At the r2SCAN+rVV10 with HSE06 band edges level, S vacancy in Sb8Se3S9 [P-1] (site 2i at 0.48 0.81 0.21, in the growth that favours it most) (remark: further charges may be stable) shows an energy of defect formation with the Fermi level at the gap centre of 0.80 eV.
At the r²SCAN level, HfCoGa2 [I4mm] shows a bare Drude plasma energy of 1.26 eV, a minimum Drude plasma frequency over polarization directions of 0.94 eV, an energy of the lowest-lying plasmon of 17.35 eV, a solar absorptance of an opaque sample of 48 %, a fraction of daylight transmitted by a 10-nm-thick film of 20 % and a width of the hyperbolic region of 0.00 eV.
At the rVV10 level, a sheet of TaSnSe4 [C2/m] (2 layers) shows an energy of cleavage of 0.4 J m-2.
At the r²SCAN level, VNiCuZn [P4mm] shows a mean Bader atomic volume of vanadium of 10.7 Å3, a mean Bader atomic volume of nickel of 12.7 Å3, a mean Bader atomic volume of copper of 13.3 Å3 and a mean Bader atomic volume of zinc of 11.6 Å3.
At the GGA-PBEsol level, RbVBr6 [C2/m] (remark: without LO-TO splitting) shows a highest-frequency Γ mode without LO–TO splitting of 224 cm⁻¹.
According to r²SCAN, Ag2AlO(BO3) [P21] has a total magnetic moment per atom of 0.0 μB per atom.
At the HSE level, yttrium iodide(0001) [R-3] (top layer 3 I, then 2 Y, from the bulk band edges) shows a VBM depth below vacuum of 7.0 eV.
According to r2SCAN+rVV10, Cd2Zn2Te3Se [C2] has an elastic stiffness C44 of 26.2 GPa, an elastic stiffness C55 of 16.8 GPa, an elastic stiffness C66 of 26.8 GPa, an elastic stiffness C15 of -7.9 GPa, an elastic stiffness C25 of 0.2 GPa and an elastic stiffness C35 of 6.8 GPa.
According to r2SCAN with HSE06 band edges, Li on Zn's site in BaLa2ZnS5 [I4/mcm] has an E_ZPL (electron capture, initial charge 0) of 2.13 eV, a lattice reorganization energy λ (e⁻ capture, initial q = 0) of 0.63 eV, a mean phonon energy ħω for electron capture at q = 0 of 24 meV, a Huang–Rhys factor S (lower bound, electron capture, q = 0) of 26.4, a classical CC-diagram barrier to nonradiative electron trapping by a defect of charge 0 of 0.88 eV and a luminescence band maximum for radiative capture of an electron by the defect with charge 0 of 1.50 eV.
At the MACE-MPA-0 (machine-learned potential) level, HfTi3C2As2 [P3m1] shows a softest optical mode frequency at q = 0 (negative if unstable) of 88.12 cm⁻¹.
At the HSE level, KIBr [C2/m] shows a calculated band gap of 2.8 eV.
According to r²SCAN, BaCaAu2 [Amm2] has a product of resistivity and electron mean free path along the least favourable axis of 29.5 ×10⁻¹⁶ Ω m².
According to r2SCAN+U, NaCu2SnF8 [Cmmm] has an occupation n_3d per Cu atom of 9.5, a Cu 3d-band center vs. EF (occupied states) of -2.81 eV, an occupation n_5s per Sn atom of 0.5, a Sn 5s-band center vs. EF (occupied states) of -10.01 eV, an occupation n_5p per Sn atom of 0.7 and a Sn 5p-band center vs. EF (occupied states) of -7.63 eV.
At the r²SCAN level, Cu2Ti3O8 [C2/m] shows a ∂Eg/∂p of -24.1 meV/GPa, a calculated band-gap deformation potential dE_g/d ln V of 3.13 eV, a calculated direct-gap volume deformation potential aV of 2.56 eV, a d ln μ/d ln V of the magnetic moment μ of 0.03 and a K of 130 GPa.
According to r²SCAN, a Fe dopant on a W site in 2H-tungsten diselenide (sublattice concentration 1/8) has a calculated energy gap between occupied and unoccupied states of 0.000 eV.
According to r2SCAN+U, Ag2CrF5 [Immm] has a mean phonon frequency ⟨ω⟩ for Ag atoms of 87 cm⁻¹, a mean phonon frequency ⟨ω⟩ for Cr atoms of 337 cm⁻¹ and a mean phonon frequency ⟨ω⟩ for F atoms of 283 cm⁻¹.
At the r2SCAN+rVV10 and r2SCAN level, KAuSe [Cmcm] shows a mean energy of the longitudinal polar phonons of 16 meV.
According to r2SCAN+U, Sr3Mn2IrO9 [P-3m1] has a DOS at EF of 0.28 per eV per atom.
According to r2SCAN+rVV10 with HSE06 band edges, Pm-3m CuAu3(111) on R-3m Ge4As2Te7(0001) (remark: this method failed a lab check: a barrier's change between two metals on one substrate) has a Schottky barrier Φp of 0.06 eV.
According to r²SCAN, FeCo4Ga3(001) [P4/mmm] has an E_surf of 2.3 J m-2.
At the HSE level, La2SnO [P4/nmm] shows a calculated band gap of 0.0 eV.
According to r²SCAN, CaCuGe2O6 [P21/c] has an rms displacement of Ca along the a axis at 298 K of 0.089 Å, a root-mean-square displacement of calcium atoms along b at 298 K of 0.086 Å, a u_rms of Ca along c at 298 K of 0.085 Å, an rms displacement of Cu along the a axis at 298 K of 0.075 Å, a root-mean-square displacement of copper atoms along b at 298 K of 0.079 Å and a u_rms of Cu along c at 298 K of 0.078 Å.
According to r²SCAN, cubic indium nitride(111) (top layer N, then In and, on the other side, top layer In, then N) has an avg. surface energy γs of 2.17 J m-2 and an average isotropic surface stress (positive = tensile) of -1.1 N/m.
At the r²SCAN level, Zr4Ti [Ibam] shows a product of resistivity and electron mean free path along the least favourable axis of 22.0 ×10⁻¹⁶ Ω m².